crystal	space group	method	remark	result
orthorhombic Ga$_2$O$_5$Sr$_2$	Pbca	r2SCAN	-	highest phonon frequency 753 cm-1; mean phonon frequency 319 cm-1; Debye temperature of the mean phonon frequency 612 K; widest phonon gap 55 cm-1; zero point energy 59.3 meV/atom; isochoric specific heat at 298 K 0.454 J/(g K)
triclinic BaGa$_2$S$_6$Si	P1	r2SCAN	-	highest phonon frequency 557 cm-1; highest longitudinal phonon frequency at gamma 556 cm-1; mean phonon frequency 235 cm-1; Debye temperature of the mean phonon frequency 450 K; widest phonon gap 95 cm-1; zero point energy 43.6 meV/atom
rhombohedral AgBi$_2$O$_6$Ru	R3	r2SCAN	-	highest phonon frequency 615 cm-1; mean phonon frequency 273 cm-1; Debye temperature of the mean phonon frequency 525 K; widest phonon gap 22 cm-1; zero point energy 50.9 meV/atom; isochoric specific heat at 298 K 0.289 J/(g K)
Cs2GeS4	C2/m	r2SCAN+rVV10	-	highest phonon frequency 488 cm-1; mean phonon frequency 173 cm-1; Debye temperature of the mean phonon frequency 333 K; widest phonon gap 74 cm-1; zero point energy 32.3 meV/atom; isochoric specific heat at 298 K 0.343 J/(g K)
trigonal zirconium phosphite	P$\bar{3}$	r2SCAN+rVV10	-	highest phonon frequency 2541 cm-1; mean phonon frequency 657 cm-1; Debye temperature of the mean phonon frequency 1261 K; widest phonon gap 1281 cm-1; zero point energy 122.2 meV/atom; isochoric specific heat at 298 K 0.632 J/(g K)
orthorhombic Hg$_3$Na$_2$S$_4$	Pbca	r2SCAN	has imaginary modes	highest phonon frequency 362 cm-1; highest longitudinal phonon frequency at gamma 362 cm-1
monoclinic KP$_2$S$_7$V	C2	r2SCAN	-	highest phonon frequency 629 cm-1; highest longitudinal phonon frequency at gamma 623 cm-1; mean phonon frequency 251 cm-1; Debye temperature of the mean phonon frequency 481 K; widest phonon gap 67 cm-1; zero point energy 46.7 meV/atom
Li2Nb2SeS3	P3m1	r2SCAN	-	highest phonon frequency 453 cm-1; highest longitudinal phonon frequency at gamma 453 cm-1; mean phonon frequency 256 cm-1; Debye temperature of the mean phonon frequency 491 K; widest phonon gap 0 cm-1; zero point energy 47.6 meV/atom
monoclinic CK$_3$O$_8$V	Cm	r2SCAN	-	highest phonon frequency 1628 cm-1; highest longitudinal phonon frequency at gamma 1628 cm-1; mean phonon frequency 413 cm-1; Debye temperature of the mean phonon frequency 792 K; widest phonon gap 290 cm-1; zero point energy 76.8 meV/atom
orthorhombic arsenic dioxide	Pnma	r2SCAN+rVV10	-	highest phonon frequency 967 cm-1; highest longitudinal phonon frequency at gamma 967 cm-1; mean phonon frequency 401 cm-1; Debye temperature of the mean phonon frequency 769 K; widest phonon gap 119 cm-1; zero point energy 74.6 meV/atom
cubic O$_6$Sc$_3$Y	Ia$\bar{3}$	r2SCAN	-	highest phonon frequency 702 cm-1; highest longitudinal phonon frequency at gamma 702 cm-1; mean phonon frequency 358 cm-1; Debye temperature of the mean phonon frequency 688 K; widest phonon gap 20 cm-1; zero point energy 66.7 meV/atom
monoclinic OS$_2$Tm$_2$	P2$_1$/c	r2SCAN	-	highest phonon frequency 543 cm-1; mean phonon frequency 232 cm-1; Debye temperature of the mean phonon frequency 445 K; widest phonon gap 70 cm-1; zero point energy 43.2 meV/atom; isochoric specific heat at 298 K 0.263 J/(g K)
half-Heusler CuMgSn	-	r2SCAN	-	highest phonon frequency 245 cm-1; mean phonon frequency 158 cm-1; Debye temperature of the mean phonon frequency 304 K; widest phonon gap 54 cm-1; zero point energy 29.5 meV/atom; isochoric specific heat at 298 K 0.343 J/(g K)
rhombohedral yttrium orthoscandate	R$\bar{3}$	r2SCAN	-	highest phonon frequency 676 cm-1; highest longitudinal phonon frequency at gamma 676 cm-1; mean phonon frequency 338 cm-1; Debye temperature of the mean phonon frequency 648 K; widest phonon gap 0 cm-1; zero point energy 62.8 meV/atom
monoclinic Ge$_3$Mg$_2$O$_8$	C2/m	r2SCAN	-	highest phonon frequency 794 cm-1; highest longitudinal phonon frequency at gamma 782 cm-1; mean phonon frequency 427 cm-1; Debye temperature of the mean phonon frequency 820 K; widest phonon gap 0 cm-1; zero point energy 79.5 meV/atom
tetragonal AsEuFZn	P4/nmm	r2SCAN	may be too low, without LO-TO splitting	highest phonon frequency 306 cm-1